Compound	Symmetry	System	Theory	Result
titanium aluminum nitride Ti2AlN	R3m, No. 160	(01-12)-oriented surface, terminated by Al over Ti and, on the other side, terminated by Ti over N, Ti and Al	DFT (r2SCAN)	average surface energy 1.92 J m⁻²; average of the principal surface stresses (mean of both faces, tension positive) 0.8 N/m
Ba8In2Bi intermetallic	C2/m, No. 12	-	DFT (r2SCAN)	atomic volume 48.3 Å³/atom
silver iron fluoride AgFeF4	Cmcm, No. 63	-	r2SCAN+U	m_e* along a 43 m0; electron effective mass along c 48 m0
barium iron iridium oxide Ba3Fe2IrO9	P63mc, No. 186	-	r2SCAN+U	K/G 2.04; longitudinal sound velocity 5.45 km s⁻¹; shear sound velocity 2.96 km s⁻¹; Debye-averaged speed of sound 3.31 km s⁻¹; Debye temperature T_D 413 K; κ_L,min 1.1 W/(m·K)